Calculated properties

Formula	Symmetry	Case	Method	Remark	Result	measured
Ga5P4Sb	Imm2	-	DFT-LDA	-	lowest optical phonon at the zone centre (negative if imaginary) 55.26 cm⁻¹	-
CaHfNi2	P4/mmm	-	HSE	-	lowest optical phonon at the zone centre (negative if imaginary) 82.96 cm⁻¹	-
WPd3	I4/mmm	+2% uniaxial strain along [110], other dimensions held	GGA-PBEsol	-	lowest optical phonon at the zone centre (negative if imaginary) 107.0 cm⁻¹	-
KH2I	Pmmn	-	rVV10	-	lowest optical phonon at the zone centre (negative if imaginary) -208.6 cm⁻¹	-
Co2Ni4In2BC	I4/mmm	on the lattice of Ir2Ni4In2BC	SevenNet-l3i5 (machine-learned potential)	-	lowest optical phonon at the zone centre (negative if imaginary) -88.88 cm⁻¹	-
Cu2ZnI4	I-42m	+1% uniaxial strain along [100]	GGA-PBEsol	-	lowest optical phonon at the zone centre (negative if imaginary) 50.57 cm⁻¹; mean electronic relative permittivity 5.810; long-wavelength refractive index (mean over directions) 2.410	-
Hf4AlPC2	P-6m2	-	HSE	-	lowest optical phonon at the zone centre (negative if imaginary) 71.56 cm⁻¹	-
LiZrPdGa	F-43m	-	GGA-PBEsol	-	lowest optical phonon at the zone centre (negative if imaginary) 167.7 cm⁻¹; birefringence (extraordinary less ordinary index) 0.000	-
Ba2CdIn2O6	C2/m	-	GGA-PBEsol	-	lowest optical phonon at the zone centre (negative if imaginary) -116.9 cm⁻¹	-
V2GeO	R3m	-	MACE-MPA-0 (machine-learned potential)	doubtful: it relaxed to a cell whose proportions differ from the given one's by over 8%	lowest optical phonon at the zone centre (negative if imaginary) 94.67 cm⁻¹	-
IrPtCuAl	Pmmm	-	r²SCAN	-	lowest optical phonon at the zone centre (negative if imaginary) 78.68 cm⁻¹	-
Mg2HgO3	Cmcm	-	GGA-PBEsol	-	lowest optical phonon at the zone centre (negative if imaginary) 34.94 cm⁻¹	-
Sc2CF2	R-3m	+2.25% biaxial strain in the (0001) plane	HSE06+D3	-	lowest optical phonon at the zone centre (negative if imaginary) 170.6 cm⁻¹	-
Cs2K2Cd4AsP3	Cm	at 1 GPa	HSE	-	lowest optical phonon at the zone centre (negative if imaginary) 44.40 cm⁻¹	-
rocksalt MgSe	-	-4.5% uniaxial strain along [111], other dimensions held	r²SCAN	-	lowest optical phonon at the zone centre (negative if imaginary) 206.6 cm⁻¹; mean electronic relative permittivity 5.774; long-wavelength refractive index (mean over directions) 2.403; birefringence (extraordinary less ordinary index) -0.016	unstrained MgSe (rock salt, Fm-3m): refractive index 2.44 (at 589 nm); unstrained MgSe (rock-salt, Fm-3m): electronic permittivity 5.95
Zr3N2	R-3m	+1.2% uniaxial strain along [1-100]	r²SCAN	-	lowest optical phonon at the zone centre (negative if imaginary) 98.54 cm⁻¹	-
SrYScTe4	P2/m	+2.4% biaxial strain in the (001) plane, other dimensions held	r²SCAN	-	lowest optical phonon at the zone centre (negative if imaginary) 49.68 cm⁻¹	-
MgWRh2	P4/mmm	+1.5% biaxial strain in the (100) plane	r²SCAN	-	lowest optical phonon at the zone centre (negative if imaginary) 128.6 cm⁻¹	-
MgHg3S4	R3m	-	PET-OMAD-S (machine-learned potential)	-	lowest optical phonon at the zone centre (negative if imaginary) 19.25 cm⁻¹	-
Pb5MgSe3S3	P4/mmm	-	r²SCAN	-	lowest optical phonon at the zone centre (negative if imaginary) -64.80 cm⁻¹	-
Sc2PbTiO6	R3	-	GGA-PBEsol	-	lowest optical phonon at the zone centre (negative if imaginary) 78.39 cm⁻¹; mean electronic relative permittivity 6.198; long-wavelength refractive index (mean over directions) 2.490; birefringence (extraordinary less ordinary index) -0.084	-
TiNiCuAl	F-43m	at 12 GPa	HSE	-	lowest optical phonon at the zone centre (negative if imaginary) 156.0 cm⁻¹	-
In2Al3PAs4	I-4m2	-	GGA-PBEsol	-	lowest optical phonon at the zone centre (negative if imaginary) 46.59 cm⁻¹	-
Cd2HgZnSe4	Cm	+1.6% biaxial strain in the (001) plane	Stillinger-Weber (force field)	-	lowest optical phonon at the zone centre (negative if imaginary) 61.73 cm⁻¹	-